Computed values

| Crystal | Space group | Theory | Result |
|---|---|---|---|
| Sr2La3Si7 | P-62m | r2SCAN | size of the La NMR quadrupolar coupling CQ 14.4 MHz; highest nuclear quadrupole resonance frequency of lanthanum 3.07 MHz |
| Ba6As2I3Cl | C2/m | r2SCAN+rVV10 | size of the Cl NMR quadrupolar coupling CQ 0.835 MHz; highest nuclear quadrupole resonance frequency of chlorine 0.418 MHz |
| Zr3Nb2Sn3 | P6_3/mcm | r2SCAN | size of the Nb NMR quadrupolar coupling CQ 52.4 MHz; highest nuclear quadrupole resonance frequency of niobium 8.73 MHz; tin electric field gradient (Vzz) 10.3 ×10²¹ V/m²; EFG asymmetry parameter η at the Sn site 0.63 |
| BaCaMo2O8 | I-4m2 | r2SCAN | size of the Ca NMR quadrupolar coupling CQ 0.715 MHz; highest nuclear quadrupole resonance frequency of calcium 0.153 MHz |
| NbNiPt2 | Pmmn | r2SCAN | size of the Ni NMR quadrupolar coupling CQ 15.5 MHz; highest nuclear quadrupole resonance frequency of nickel 7.96 MHz |
| CuZn | C2/m | r2SCAN | size of the Zn NMR quadrupolar coupling CQ 3.64 MHz; highest nuclear quadrupole resonance frequency of zinc 1.03 MHz |
| PuRuGaH2 | Cmcm | r2SCAN | size of the Ga NMR quadrupolar coupling CQ 15.3 MHz; highest nuclear quadrupole resonance frequency of gallium 7.87 MHz; hydrogen electric field gradient (Vzz) 0.59 ×10²¹ V/m²; EFG asymmetry parameter η at the H site 0.19; size of the H NMR quadrupolar coupling CQ 0.041 MHz; highest nuclear quadrupole resonance frequency of hydrogen 0.032 MHz |
| K3Pu3SbSe8 | R-3m | r2SCAN+rVV10 | size of the Sb NMR quadrupolar coupling CQ 55.1 MHz; highest nuclear quadrupole resonance frequency of antimony 16.5 MHz |